Computed values

- Al2As3Ga [Cc], Mg substituting for Ga: DD-RSH-CAM (−/0) charge transition level above the VBM 0.05 eV, (−/0) charge transition level below the CBM 2.11 eV
- Cu3NbTi4 [P4/mmm]: r2SCAN cell volume per atom 15.2 Å3/atom